Simulation summary

When GeSi2N4 (P21/m) is calculated with GFN1-xTB (tight binding), the conventional cell volume is 165.7 Å³ and the number of formula units Z is 2.
When Pd₂Si (#62) is calculated with r²SCAN, the conventional cell volume (12 atoms) is 170.4 Å³ and the volume per atom is 14.20 Å³.